First-principles data

1. NaCl-type BiSm: r²SCAN + SOC (remark: The undoped crystal's own electrons and holes change the coefficient by 10 μV/K or more up to 10²¹ per cm³ at 300 K, up to 10²¹ at 600 K and up to 10²¹ at 900 K, and the second set's often at heavier doping and lower temperature too. Those values, of which some even have their sign reversed, hang on the overlap, and on giving electrons and holes the same relaxation time. r2SCAN can close a real gap. In the DFT code and without spin-orbit coupling, HSE06 gives these bands no gap) Seebeck coefficient at zero doping and T = 300 K -9 μV K⁻¹, Seebeck coefficient at zero doping and T = 600 K -17 μV K⁻¹, Seebeck coefficient at zero doping and T = 900 K -22 μV K⁻¹